- SrAg2F8 [I422]: DFT-r2SCAN highest phonon frequency 631 cm-1, highest longitudinal phonon frequency at gamma 631 cm-1, mean phonon frequency 257 cm-1, Debye temperature of the mean phonon frequency 492 K, widest phonon gap 183 cm-1, zero point energy 47.7 meV/atom
- CaB4O7 [Pmn21]: a calculation of effective masses (r2SCAN on HSE06's structure, without spin-orbit coupling) distance from the electrons' edge to the other spin's 0.00 eV, electrons' distance to the next band at their edge 0.49 eV, holes' least distance to the next band, among the states near their edge 0.00 eV, hole mass in the lightest direction 2.22 mₑ, hole mass in the heaviest direction 9.76 mₑ, distance from the holes' edge to the other spin's 0.00 eV
- NiMgP2O7 [P-1]: r2SCAN+U shear modulus 43.8 GPa, Young's modulus 107 GPa, Poisson ratio 0.23, density 3.55 g/cm³, hydrostatic bulk modulus 38.4 GPa, universal anisotropy index 6.1
- ScTm3K4Se8 [R-3m]: r2SCAN+rVV10 shifted to the HSE06 gap refractive index at 589 nm (across c) 2.52, refractive index at 589 nm (along c) 2.33
- PtNiBa2S6 [P3m1]: PBEsol+DMFT largest lasting moment of a d shell in the paramagnet 0.000 μB, largest instantaneous moment of a d shell 1.094 μB
- NpLiSe2 [R-3m]: DFT-r2SCAN volume 25 Å³/atom
- Ca2Y3Pt2 [C2/m]: DFT-r2SCAN interband ε2 (3 eV) 6.5, interband ε2 (5 eV) 6.7
- ZnCuRh6 [C2/m]: DFT-r2SCAN nearest neighbours (Rh–Cu) 2.65 Å, nearest neighbours (Rh–Rh) 2.65 Å, nearest neighbours (Rh–Zn) 2.67 Å
- Al3NbTi2 [Cmmm]: DFT-r2SCAN resistivity times mean free path along worst axis 12.3 ×10⁻¹⁶ Ω m²
- CuYSe2 [P3m1]: PET-OMat-S (machine-learned potential) (remark: doubtful: it relaxed to a cell whose proportions differ from the given one's by over 8%) formation energy -1.0 eV/atom
- Cu2O [Pn-3m], vacancy of O next to interstitial H: DFT-HSE06 (remark: the atom fills the vacancy) binding energy (positive if they attract) (Fermi level at the valence band's top) 1.00 eV, binding energy (positive if they attract) (Fermi level at mid-gap) 0.68 eV
- Ni4ZrB [P6/mmm]: DFT-r2SCAN width of hyperbolic range 0.00 eV, mean interband ε2 from 800 to 2500 nm 58
- Sn5Ca [P6/mmm]: DFT-r2SCAN width of hyperbolic range 0.00 eV, mean interband ε2 from 800 to 2500 nm 68
- Cs2C2O4 [P21/c], F on O's site, site 4e at 0.5 0.15 0.77, in the growth that favours it most: r2SCAN with HSE06 band edges (remark: further charges may be stable) formation energy with Fermi level at valence band top (charge +1) -0.36 eV, formation energy with Fermi level at valence band top (charge 0) 2.27 eV, formation energy with Fermi level at valence band top (charge -1) 5.97 eV
- Al2SiTe [I-42d], Si vacancy: DFT-HSE06 (remark: further charges may be stable) transition level above valence band (+2/0) 0.31 eV, transition level below conduction band (+2/0) 1.27 eV, transition level above valence band (0/-2) 1.21 eV, transition level below conduction band (0/-2) 0.37 eV
- AlCuSe2 [R3m]: DFT-r2SCAN mean Bader basin volume (Cu) 15.1 Å³, mean Bader basin volume (Al) 7.1 Å³, mean Bader basin volume (Se) 32.6 Å³
- GaAgO2 [I-42d]: DFT-r2SCAN vibrational free energy (50 K) 55 meV/atom, vibrational free energy (100 K) 51 meV/atom, vibrational free energy (200 K) 34 meV/atom, vibrational free energy (298 K) 9 meV/atom, vibrational free energy (600 K) -106 meV/atom, vibrational free energy (1000 K) -314 meV/atom
- a-O-Hf-Si (16.7 at.% Hf and 16.7 at.% Si, balance O), C_i center, site average: DFT-HSE06 (remark: this method missed its lab check; a learned potential made the glass; only 1 of 6 sites gave a value) vertical level above valence band (charge +2 to +3) -0.48 eV, vertical level below conduction band (charge +2 to +3) 6.42 eV
- Sr2SiS4 [P21/m], V_S center, 4f (0.01, 0.5, 0.74), growth limit minimizing the defect's ΔHf: r2SCAN with HSE06 band edges (remark: further charges may be stable; By its imaginary polar vibration the perfect crystal would distort at 0 K, and these numbers are for the undistorted form) formation energy with Fermi level at valence band top (charge +2) -2.11 eV, formation energy with Fermi level at valence band top (charge +1) -0.10 eV, formation energy with Fermi level at valence band top (charge 0) 1.51 eV
- a-O-Hf (33.3 at.% Hf, balance O), C_i center, site average: DFT-HSE06 (remark: this method missed its lab check; a learned potential made the glass; often inside a band) vertical level above valence band (charge +2 to +3) -0.06 eV, vertical level below conduction band (charge +2 to +3) 5.65 eV
- AgBaSb [P63/mmc]: DFT-r2SCAN net magnetic moment 0.0 μB/atom
- AuMgO2 [Cmmm]: DFT-r2SCAN shear modulus 59.3 GPa, Young's modulus 157 GPa, Poisson ratio 0.32, density 8.77 g/cm³, hydrostatic bulk modulus 145 GPa, universal anisotropy index 2.7
- InCu2AgF8 [I-4]: DFT-r2SCAN net magnetic moment 0.2 μB/atom
- WMg2B6 [P6/mmm]: DFT-r2SCAN elastic constant (C11) 550 GPa, elastic constant (C12) 81.1 GPa, elastic constant (C13) 70.2 GPa, elastic constant (C33) 410 GPa, elastic constant (C44) 168 GPa